First-principles data

optPBE-vdW run on (001)-oriented beta-PbO₂ surface, film 6.8 angstroms in thickness finished: E_vac − E_VBM = 6.99 eV
r2SCAN+D3(BJ) run on (100)-oriented CuNb₂O₆ surface [P1̄, no. 2], film 14.6 angstroms in thickness (remark: not the ground state) finished: E_vac − E_VBM = 6.33 eV
r2SCAN run on (100)-oriented Na₂CuP surface [Cmcm, no. 63] finished: E_vac − E_VBM = 2.34 eV
HSE06 run on Ag2HgGeS4 [I-42m], (101) surface, ending in half a plane of Hg over S, from the bulk band edges finished: E_vac − E_VBM = 5.99 eV
HSE06 run on (110)-oriented YAgW₂O₈ surface [C2/m, no. 12], O termination above O and YAgO₂, from the bulk band edges finished: E_vac − E_VBM = 7.45 eV
HSE06 run on (110)-oriented chalcopyrite ZnGeSb₂ surface, ZnGeSb₂ termination above ZnGeSb₂, from the bulk band edges finished: E_vac − E_VBM = 4.76 eV
r2SCAN run on Tl2GeO3 [Cmc21], (100) surface finished: E_vac − E_VBM = 5.47 eV
HSE06 run on (111̄)-oriented wolframite-type InVO₄ surface [P2/c, no. 13], 2 O termination above O, from the bulk band edges finished: E_vac − E_VBM = 8.21 eV
r2SCAN run on tetragonal Ru2Si3 [P-4c2], (112) surface finished: E_vac − E_VBM = 4.63 eV
HSE06 run on LiLa2SbO6 [P21/c], (10-1) surface, ending in O over O and O, from the bulk band edges finished: E_vac − E_VBM = 7.20 eV
HSE06 run on (100)-oriented ordered Cd₀.₅Zn₀.₅Te surface [P4̄m2, no. 115], CdTe termination above ZnTe, from the bulk band edges finished: E_vac − E_VBM = 5.59 eV
HISS run on CsInBr3 [R-3], (10-10) surface, 7.0 Å film finished: E_vac − E_VBM = 5.57 eV
r2SCAN+rVV10 run on (101̄4)-oriented SrCeN₂ surface [R3̄m, no. 166] finished: E_vac − E_VBM = 3.13 eV
r2SCAN run on (11̄1)-oriented Na₄WO₅ surface [P1̄, no. 2] finished: E_vac − E_VBM = 4.66 eV
r2SCAN+rVV10 run on (011̄2)-oriented K₄CdCl₆ surface [R3̄c, no. 167], half a plane of K termination above Cl, from the bulk band edges finished: E_vac − E_VBM = 5.38 eV
r2SCAN run on Ca3Si2Te6 [P-31c], (0001) surface finished: E_vac − E_VBM = 4.30 eV
HSE06 run on (010)-oriented Rb₄Mg₃H₁₀ surface [Cmce, no. 64], RbH termination above Mg, from the bulk band edges finished: E_vac − E_VBM = 4.10 eV
HSE06 run on CaPdTeO6 [P-31c], (0001) surface, ending in half a plane of Ca over 3 O, from the bulk band edges finished: E_vac − E_VBM = 5.98 eV
r2SCAN run on (0001)-oriented ZnFeIrO₆ surface [P3̄1c, no. 163], Zn termination above 3 O, from the bulk band edges finished: E_vac − E_VBM = 5.24 eV
HSE06 run on Zn2TeS [Cm], (11-3) surface, ending in Zn2TeS over Zn2TeS, from the bulk band edges finished: E_vac − E_VBM = 5.73 eV
r2SCAN run on Be2SnSiAs4 [I-4], (101) surface, ending in Be over As and Sn, from the bulk band edges finished: E_vac − E_VBM = 5.11 eV
PBEsol+D3 run on (110)-oriented cubic BaF₂ surface, film 10.9 angstroms in thickness (remark: doubtful: the pseudopotential, basis or grid may have caused an error) finished: E_vac − E_VBM = 5.99 eV
PBEsol run on (100)-oriented LaYO₂Te surface [I4mm, no. 107], film 4.0 angstroms in thickness finished: E_vac − E_VBM = 3.85 eV
PBEsol run on (100)-oriented MgZn₂S₃ surface [Cmc2₁, no. 36], film 5.8 angstroms in thickness finished: E_vac − E_VBM = 6.59 eV